Simulation summary

Compound  Symmetry  Theory  Remark  Enthalpy of mixing ΔH_mix from the P4/mmm end members Ba2CoNaN and Ca2CoNaN [meV per atom]
Ba3CaCo2Na2N2  Fmmm  hybrid DFT (HSE06)  doubtful: the cell and its end members may not have kept one structure  31.14